pre-perovskite PbTiO3 (I4/m), carriers: holes by DFT-HSE06 → hole mass in HSE06, in the lightest direction 0.85 mₑ, hole mass in HSE06, in the heaviest direction 2.41 mₑ, assured density-of-states mass of the holes in HSE06 1.11 mₑ, complexity factor of the holes in HSE06 1.0, assured complexity factor of the holes in HSE06 1.0, least vertical distance from the holes' band to the next, near its edge, in HSE06 0.71 eV